Calculated properties

[PBEsol] Au1 Fr1 Se1 (space group Cmcm, #63): volume of the unit cell = 481.3 Å³, number of atoms in the cell = 12
[PBEsol] VMoPt4 (space group Pmmm): volume of the unit cell (6 atoms) = 87.16 Å³, volume per atom = 14.53 Å³
[PBE+U] CrMnFe2O6 (space group P21/m): volume of the unit cell = 204.4 Å³, number of formula units Z = 2, volume per atom = 10.22 Å³
[MACE-MPA-0 (machine-learned potential)] ZrTaSi2 (space group Pm): volume of the unit cell = 262.1 Å³, number of atoms in the cell = 16, volume per atom = 16.38 Å³
[PBEsol] Hf1 Mg4 O8 Si1 (space group F-43m, #216): volume of the unit cell = 586.4 Å³, number of atoms in the cell = 56
[vdW-DF2] Ba2 Cl2 Cu3 O4 (space group I4/mmm, #139): volume of the unit cell (22 atoms) = 463.8 Å³
[SCAN] Ag1 Bi1 Cs1 Rb1 (space group Ama2, #40): volume of the unit cell (Z = 4) = 668.8 Å³
[r²SCAN] K1 Mg1 P1 (space group P-6m2, #187): volume of the unit cell = 84.24 Å³, number of formula units Z = 1
[PBEsol] Cu2 Hg1 Se4 Si1 (space group I-42m, #121): volume of the unit cell (16 atoms) = 354.1 Å³
[r2SCAN+U] Co17 Cu7 O32 (space group P-4m2, #115): volume of the unit cell = 518.0 Å³, number of formula units Z = 1
[r²SCAN] Ge1 Rh4 Ti1 Zn2 (space group I4mm, #107): volume of the unit cell (Z = 4) = 436.0 Å³, volume per atom = 13.62 Å³
[r²SCAN] ScCoZn (space group Pnma): volume of the unit cell = 185.4 Å³, number of formula units Z = 4, volume per atom = 15.45 Å³
[r²SCAN] B6 Fe21 W2 (space group Fm-3m, #225): volume of the unit cell = 1210 Å³, number of atoms in the cell = 116
[r2SCAN+rVV10] Cd3 Pb5 S8 (space group R-3m, #166): volume of the unit cell (hexagonal axes) = 1142 Å³, number of formula units Z = 3, volume per atom = 23.79 Å³
[r²SCAN] CrFe2S4 (space group Cm) (remark: doubtful: the cells may be in different spin or electronic states, so their differences needn't come from the stated change): volume of the unit cell = 231.9 Å³, number of atoms in the cell = 14
[PBE] ordered In0.5Al0.5GaO3 (space group R3, #146): volume of the unit cell (hexagonal axes, 30 atoms) = 315.2 Å³, volume per atom = 10.51 Å³
[HSE06] S1 Sn1 Sr3 (space group Pm-3m, #221): volume of the unit cell (Z = 1) = 179.2 Å³
[PBEsol] Mg3ZnSeTe3 (space group Pm): volume of the unit cell = 241.1 Å³, number of formula units Z = 1, volume per atom = 30.13 Å³
[HSEsol] Ba3 Bi2 O9 Te1 (space group P-3c1, #165): volume of the unit cell = 478.8 Å³, number of formula units Z = 2
[MACE-MPA-0 (machine-learned potential)] Co1 Cu4 Nb1 (space group F-43m, #216): volume of the unit cell (24 atoms) = 303.7 Å³, volume per atom = 12.65 Å³
[MACE-MPA-0+D3(BJ) (machine-learned potential)] ZrSe2 (zirconium(IV) selenide) (space group P-3m1, #164): volume of the unit cell (Z = 1) = 73.68 Å³, volume per atom = 24.56 Å³
[PET-OMat-S (machine-learned potential)] Ti1 V5 (space group C2/m, #12): volume of the unit cell = 168.1 Å³, number of formula units Z = 2
[r2SCAN+U] Ag2 Mn1 Ni1 O4 (space group P2/m, #10): volume of the unit cell = 94.24 Å³, number of formula units Z = 1, volume per atom = 11.78 Å³
[r2SCAN+rVV10] monoclinic cadmium dihydroxide: volume of the unit cell (20 atoms) = 196.0 Å³, volume per atom = 9.800 Å³
[RPBE] Cd3 Hf1 (space group I4/mmm, #139): volume of the unit cell (8 atoms) = 177.9 Å³
[PBE] Ta3Ni4Be2Si2 (space group Immm): volume of the unit cell = 274.8 Å³, number of formula units Z = 2, volume per atom = 12.49 Å³
[r2SCAN+rVV10] CsSi (cesium monosilicide) (space group P-43n, #218): volume of the unit cell = 2433 Å³, number of formula units Z = 32
[r²SCAN] Hg1 Ni4 Np1 (space group F-43m, #216): volume of the unit cell (24 atoms) = 343.0 Å³, volume per atom = 14.29 Å³
[CHGNet 0.3.0 (machine-learned potential)] rutile NiF2 (space group P42/mnm) (remark: not the ground state): volume of the unit cell (6 atoms) = 69.24 Å³
[PET-OMat-S (machine-learned potential)] Au3Pd3Sn2 (space group Pm): volume of the unit cell (8 atoms) = 144.4 Å³, volume per atom = 18.05 Å³
[r2SCAN+rVV10] Cl4 Cs2 I2 Te1 (space group C2/m, #12): volume of the unit cell = 644.2 Å³, number of atoms in the cell = 18, volume per atom = 35.79 Å³
[r²SCAN] Al2 Ga2 Ge1 O8 (space group C2/m, #12): volume of the unit cell (26 atoms) = 266.5 Å³, volume per atom = 10.25 Å³